Simulation summary

At the r2SCAN meta-GGA level, Mn2Ni3Ga in I4/mmm shows a volume of the conventional unit cell (24 atoms) of 291.6 Å³ and a volume per atom of 12.15 Å³.

At the LAK level, Co6ZrSiGe5 in P6mm shows a volume of the conventional unit cell of 171.3 Å³, a number of formula units Z of 1 and a volume per atom of 13.18 Å³.

According to r2SCAN meta-GGA, Y3O2 in P-3m1 has a volume of the conventional unit cell (5 atoms) of 114.8 Å³.

At the r2SCAN meta-GGA level, Sn4Pd3 in P-1 shows a volume of the conventional unit cell of 144.1 Å³ and a number of atoms in the cell of 7.